Crystal & Space group & Case & Method & Remark & Result \\
\hline
AgIr(SO4)2 & C2/m & - & HSE06 & - & optical dielectric constant 3.23; index of refraction 1.80; refractive index anisotropy (Δn) 0.077; reflectance in the transparent region below the gap 0.081; clamped-ion polarisability 15.3 Å³ per formula unit \\
V5Al3 & I-4m2 & (100) surface, 5.5 Å film & HSEsol & - & calculated energy band gap 0.00 eV \\
hexagonal Hf$_2$S & P6$_3$/mmc, #194 & +1.2% strain applied along the [11$\bar{2}$0] axis & HSE06 & - & calculated energy band gap 0.00 eV \\
tetragonal LaCoGe$_3$ & I4mm, #107 & - & r2SCANh & - & Debye temperature θ$_D$ 368 K \\
orthorhombic BaSrSi & Pnma, #62 & - & r2SCAN & - & highest polar longitudinal optical phonon frequency 235 cm^-1 \\
triclinic KIn$_2$TaCl$_8$ & P$\bar{1}$, #2 & - & r2SCAN+rVV10 & - & calculated electronic band gap of a single layer 1.23 eV; calculated minimum vertical band gap of the free-standing layer 1.23 eV; calculated SOC-included band gap E$_g$ of the monolayer 1.15 eV \\
Fe2Ni5 & R-3m & (11-20) surface, 6.1 Å film & r2SCAN & - & net magnetic moment μ 1.39 Bohr magnetons per atom \\
B2 YAg & - & (111) surface, outermost layer a half-occupied layer of Ag, subsurface Y & r2SCAN & - & average surface stress (f$_{xx}$ + f$_{yy}$)/2 (positive in tension) 1.4 N/m \\
monoclinic TlCu(SO$_4$)(OH) & P2$_1$/m, #11 & - & r2SCAN+rVV10 & - & mean on-site force constant Φ$_{ii}$ of Tl 35 N/m; mean on-site force constant Φ$_{ii}$ of Cu 228 N/m; mean on-site force constant Φ$_{ii}$ of H 275 N/m; mean on-site force constant Φ$_{ii}$ of S 1152 N/m; mean on-site force constant Φ$_{ii}$ of O 357 N/m \\
corundum (Al$_2$O$_3$) & - & missing O atom neighboring a Ca-on-Al substitution & r2SCAN & - & association energy (isolated defects minus complex) for $\mathrm{Ca_{Al}}^{0}$ + $\mathrm{v_{O}}^{2+}$ → ($\mathrm{Ca_{Al}}$-$\mathrm{v_{O}}$)$^{2+}$ 1.66 eV; association energy (isolated defects minus complex) for $\mathrm{Ca_{Al}}^{-}$ + $\mathrm{v_{O}}^{2+}$ → ($\mathrm{Ca_{Al}}$-$\mathrm{v_{O}}$)$^{+}$ 2.29 eV; association energy (isolated defects minus complex) for $\mathrm{Ca_{Al}}^{-}$ + $\mathrm{v_{O}}^{+}$ → ($\mathrm{Ca_{Al}}$-$\mathrm{v_{O}}$)$^{0}$ 1.71 eV; association energy (isolated defects minus complex) for $\mathrm{Ca_{Al}}^{-}$ + $\mathrm{v_{O}}^{0}$ → ($\mathrm{Ca_{Al}}$-$\mathrm{v_{O}}$)$^{-}$ 0.78 eV \\
Ba2Lu2O5 & P4/mmm & - & r2SCAN shifted to the HSE06 gap & - & refractive index in the long-wavelength limit 1.96; optical dielectric constant 3.85; n at 589 nm 2.00; Δn(λ → ∞) 0.052; birefringence Δn at 589 nm 0.061; Abbe value 32 \\
corundum-type Mg$_4$Ta$_2$O$_9$ & - & Al-on-Mg substitution, 4d site at (1/3, 2/3, 0.31) & HSE06 & further charges may be stable & transition level ε(+/0) measured from the VBM 5.35 eV; transition level ε(+/0) measured down from the CBM 0.69 eV; transition level ε(0/-) measured from the VBM 5.58 eV; transition level ε(0/-) measured down from the CBM 0.46 eV \\